First-principles data

r2SCAN run on Ti2Y2O7–4H-SiC interface (remark: a learned potential made the glass) finished: density of the insulating layer = 4.33 g/cm^3, gate dielectric optical permittivity ε_opt = 4.19